* ordered In$_{0.2}$Al$_{0.8}$P in R3m: DFT (PBEsol) unit cell volume (hexagonal axes, 30 atoms) 641.7 Å³
* LaCe$_2$YS$_4$ in P2/m: r2SCAN meta-GGA conventional cell volume 190.9 Å³, number of formula units Z 1, volume per atom 23.86 Å³
* zinc-blende boron phosphide: AM05 unit cell volume (Z = 4) 92.56 Å³, volume per atom 11.57 Å³
* SnGeS$_3$ in C2/m: rev-vdW-DF2 cell volume (Z = 4) 561.6 Å³
* ThFe$_2$Si$_2$ in I4/mmm: r2SCAN meta-GGA cell volume V (Z = 2) 164.3 Å³
* Ca6HfSe2S6 in Fm-3m: r2SCAN meta-GGA unit cell volume (Z = 4) 1505 Å³, volume per atom 25.08 Å³
* ordered Zn$_2$PBr$_{0.5}$Cl$_{0.5}$ in I$\bar{4}$: MACE-MPA-0 (machine-learned potential) unit cell volume (16 atoms) 376.8 Å³
* ZrTiSi2 in Amm2: r2SCAN+rVV10 volume of the unit cell 129.8 Å³, number of formula units Z 2